According to revPBE, Pb3CdS4 (Pmmm, No. 47) has a unit cell volume of 209.9 Å³, a number of atoms in the cell of 8 and a volume per atom of 26.24 Å³.

At the DFT (r2SCAN) level, KSr2Ni3N3 (Pmmm) shows a unit-cell volume of 160.7 Å³ and a number of formula units Z of 1.

At the r2SCAN+rVV10 level, Mg8MoCd8Sn15As31Se (P1, No. 1) shows a conventional cell volume (Z = 1) of 1763 Å³.

At the BEEF-vdW level, Cs2Bi2O5 (P1) shows a volume of the unit cell of 226.5 Å³, a number of formula units Z of 1 and a volume per atom of 25.16 Å³.

According to TM, V2W (I4/mmm, No. 139) has a cell volume V (Z = 2) of 84.52 Å³.

According to DFT (r2SCAN), LaPdSb (P63/mmc, No. 194) has a volume of the conventional unit cell (12 atoms) of 307.0 Å³ and a volume per atom of 25.58 Å³.

At the DFT (PBEsol) level, ZrW3TiC5 (R3m, No. 160) shows a volume of the unit cell (hexagonal axes) of 319.0 Å³, a number of formula units Z of 3 and a volume per atom of 10.63 Å³.

According to rSCAN, LiYTe2 (P-3m1) has a unit cell volume (4 atoms) of 115.4 Å³.

According to EAM (force field), CoPd (P3m1, No. 156) has a unit cell volume (Z = 3) of 78.99 Å³ and a volume per atom of 13.17 Å³.

At the DFT (r2SCAN) level, Ba4IrO7 (C2) shows a volume of the unit cell of 411.1 Å³, a number of atoms in the cell of 24 and a volume per atom of 17.13 Å³.

According to r2SCAN+U, La2CuCoO6 (R-3, No. 148) has a unit-cell volume (hexagonal axes, Z = 3) of 349.5 Å³ and a volume per atom of 11.65 Å³.

According to DFT (r2SCAN), V8Re (I4/mmm) has a unit cell volume of 240.6 Å³ and a number of atoms in the cell of 18.